Calculated properties

Crystal; Symmetry; System; Method; Remark; Result
BaNiC2; Amm2; holes; r²SCAN + SOC; The undoped crystal's own electrons and holes change the coefficient by 10 μV/K or more up to 10¹⁸ per cm³ at 300 K, up to 10²⁰ at 600 K and up to 10²⁰ at 900 K, and the second set's often at heavier doping and lower temperature too. Those values, of which some even have their sign reversed, hang on the gap, and on giving electrons and holes the same relaxation time. r2SCAN usually makes a gap too narrow. HSE06 gives these bands a gap of 0.77 eV; peak thermoelectric power factor per relaxation time at 300 K for a thermopower magnitude of 100 μV/K or more 8.9 ×10¹⁰ W/(m K² s)
Mg2GaHg5Te8; I-42m; far pair; HSE06 hybrid DFT; doubtful; "net magnetic moment of the simulation cell (spin only) 0.000 μB; largest local magnetic moment (spin contribution) 0.000 μB"
Pt3AgAuCu2; P1, no. 1; -; PET-OMAD-S (machine-learned potential); -; formation energy referenced to the C2/m phases of Pt3Ag2Cu2 and Pt3Au2Cu2 -2.796 meV/atom
MgZr3Pd12; P4/mmm; -; r2SCAN meta-GGA; -; worst-axis resistivity scaling figure of merit ρ0 × λ 45.6 ×10⁻¹⁶ Ω m²
ErCu6O8Cl; Fm-3m, no. 225; -; r²SCAN+U; -; atomic volume 12.1 Å³/atom
CaMn2Bi2 (100); P21/m, no. 11; outermost layer Ca, subsurface 2 Bi, from the bulk band edges; HSE06 hybrid DFT; -; surface electron affinity (EA) 1.63 eV
NiB(111)/LaCuO2(01-12) interface, lattice match 2; -; -; r²SCAN+rVV10; this method failed a lab check: work of separation; W_sep 1.73 J/m2
Pd4AgS; C2/c, no. 15; -; r2SCAN meta-GGA; -; "unscreened Drude plasma energy 3.61 eV; lowest of the three principal unscreened plasma energies 3.53 eV; plasmonic quality factor −ε1/ε2 at 633 nm 0.01; solar absorptance of an opaque sample 43 %; T_vis of a 10 nm film 25 %; hyperbolic bandwidth 0.00 eV"
Ca3(BO3)2; R-3c, no. 167; B-site Be (Be(B)); r²SCAN with HSE06 band edges; further charges may be stable; "zero-phonon line for electron capture in charge state 0 5.13 eV; relaxation energy for electron capture in charge state 0 1.47 eV; mean phonon energy Eph for capture of an electron by the 0 charge state 67 meV; lower limit on the Huang–Rhys factor for electron capture by a center of charge 0 22.0; classical nonradiative multiphonon (NMP) barrier for electron capture in charge state 0 2.28 eV; peak photon energy emitted if electron capture by the 0 charge state is radiative 3.66 eV"
ZrNb4TaGe4; P4/m, no. 83; -; SevenNet-l3i5 (machine-learned potential); -; "Voigt–Reuss–Hill shear modulus 66.55 GPa; Hill Young's modulus EH 174.7 GPa; elastic stiffness constant C11 229.1 GPa; elastic stiffness constant C12 109.7 GPa; elastic stiffness constant C13 125.2 GPa; elastic stiffness constant C33 222.8 GPa"
Mn2Fe3Pt3; R-3m; on the lattice of Mn2Fe3Co3; DFT (PBEsol); -; theoretical band gap 0.00 eV
Bi2S2Se; R-3m; +0.8% uniaxial strain along [1-100]; HSE06+D3(BJ); -; theoretical band gap 1.19 eV